DFT results

| formula | symmetry | method | result |
|---|---|---|---|
| Ba2 I2 Po1 | P$\bar{3}$m1, no. 164 | r2SCAN+rVV10 | volume of the conventional unit cell (Z = 1) 240.2 Å³ |
| Br8 Rb2 Sn3 | C2/m, no. 12 | r2SCAN+rVV10 | volume of the conventional unit cell (Z = 2) 996.1 Å³ |
| Al1 Mg2 Rh4 Si1 | P4/mmm, no. 123 | PBEsol | volume of the conventional unit cell 106.9 Å³; number of formula units Z 1 |
| Cd1 O2 Zn1 | Cm, no. 8 | PBE | volume of the conventional unit cell (16 atoms) 231.2 Å³; volume per atom 14.45 Å³ |
| 6H-zinc monosulfide | - | PBEsol+D3 | volume of the conventional unit cell (Z = 6) 229.5 Å³ |
| Mo1 O6 Re1 | P4/nmm, no. 129 | PBE | volume of the conventional unit cell 220.7 Å³; number of atoms in the cell 16 |
| Cu1 Li2 Mo1 O8 W1 | P1, no. 1 | PBE | volume of the conventional unit cell (13 atoms) 146.7 Å³; volume per atom 11.29 Å³ |
| RbCaSbBr6 | P312 | PBEsol | volume of the conventional unit cell 346.1 Å³; number of atoms in the cell 9 |
| potassium acid fluoride | R$\bar{3}$m, no. 166 | SevenNet-l3i5 (machine-learned potential) | volume of the conventional unit cell (hexagonal axes) 212.3 Å³; number of atoms in the cell 12 |
| Cd3 Hg1 S8 Zn4 | R3m, no. 160 | HSE06 | volume of the conventional unit cell (hexagonal axes) 1090 Å³; number of atoms in the cell 48 |
| In1 Pd2 Rh1 Sn2 Y3 | Amm2, no. 38 | r²SCAN | volume of the conventional unit cell (18 atoms) 385.6 Å³; volume per atom 21.42 Å³ |
| Au2 Cr2 O7 | C2/m, no. 12 | PBEsol | volume of the conventional unit cell (Z = 2) 329.3 Å³ |
| In1 Pd5 Zn2 | Pbam, no. 55 | r²SCAN | volume of the conventional unit cell 242.4 Å³; number of formula units Z 2; volume per atom 15.15 Å³ |
| β-carborundum | - | revPBE | volume of the conventional unit cell 84.96 Å³; number of formula units Z 4; volume per atom 10.62 Å³ |
| Bi1 Hf1 Li1 S4 | Imma, no. 74 | r²SCAN | volume of the conventional unit cell 664.4 Å³; number of formula units Z 4 |
| Ce1 Pb1 Rh1 | P$\bar{6}$2m, no. 189 | PET-OMat-S (machine-learned potential) | volume of the conventional unit cell (Z = 3) 207.5 Å³; volume per atom 23.06 Å³ |
| Cu3 Mn1 Ni4 | Fmm2, no. 42 | PBEsol | volume of the conventional unit cell 350.7 Å³; number of formula units Z 4 |
| Hg1 Pb2 Se1 Te2 | I4mm, no. 107 | r²SCAN | volume of the conventional unit cell 377.7 Å³; number of atoms in the cell 12 |
| Mg1 S2 Se2 Zn3 | P3m1, no. 156 | PBEsol | volume of the conventional unit cell 172.9 Å³; number of formula units Z 1 |
| Cd1 Mg1 Rh1 | P2$_1$/c, no. 14 | r²SCAN | volume of the conventional unit cell (12 atoms) 201.7 Å³ |
| Hg1 Mg2 O4 Sn1 | R3m, no. 160 | PBE+D3(BJ) | volume of the conventional unit cell (hexagonal axes) 354.4 Å³; number of atoms in the cell 24 |
| TiTaMo2 | Fm-3m | r²SCAN | volume of the conventional unit cell 259.0 Å³; number of atoms in the cell 16 |
| Ag1 Cu2 Sn1 | Fm$\bar{3}$m, no. 225 | WC | volume of the conventional unit cell 246.0 Å³; number of atoms in the cell 16; volume per atom 15.38 Å³ |
| As1 Te2 Ti2 | R$\bar{3}$m, no. 166 | r2SCAN+D4 | volume of the conventional unit cell (hexagonal axes) 348.9 Å³; number of atoms in the cell 15 |
| La1 Rb1 S6 Sn2 | P4/mmm, no. 123 | WC | volume of the conventional unit cell (10 atoms) 253.2 Å³ |
| UAuC2 | P4/nmm | MACE-MPA-0 (machine-learned potential) | volume of the conventional unit cell 115.3 Å³; number of formula units Z 2 |
| Ge1 Se5 V2 | C2/m, no. 12 | r2SCAN+rVV10 | volume of the conventional unit cell (32 atoms) 710.7 Å³ |
| Cl1 H2 Hg1 N1 | Pmma, no. 51 | HSE06+D3 | volume of the conventional unit cell (Z = 2) 151.3 Å³ |
| Fe4 Ti5 Tl2 | Cmmm, no. 65 | r²SCAN | volume of the conventional unit cell (22 atoms) 352.9 Å³ |
| Al3N2As | I-4m2 | PET-MAD-S 1.6 (machine-learned potential) | volume of the conventional unit cell 164.5 Å³; number of formula units Z 2; volume per atom 13.71 Å³ |
| Cs2Y2S3Te | P3m1 | HSE06 | volume of the conventional unit cell 250.4 Å³; number of formula units Z 1; volume per atom 31.30 Å³ |
| Al1 In1 O3 | R3c, no. 161 | MACE-MPA-0 (machine-learned potential) | volume of the conventional unit cell (hexagonal axes) 316.6 Å³; number of formula units Z 6 |